[DFT (r2SCAN)] Hf5Ga2Ge3 (space group R-3m): ΔEf = -0.48 eV/atom
[RPA@r²SCAN] MgAu2Al (space group Fm-3m) (remark: doubtful: it includes the strain energy of another functional's geometry): ΔEf = -0.46 eV/atom
[DFT (r2SCAN)] Sr3Y2P4 (space group R3): ΔEf = -1.40 eV/atom
[DFT (r2SCAN)] Ni6PdPt12 (space group R-3): ΔEf = -0.08 eV/atom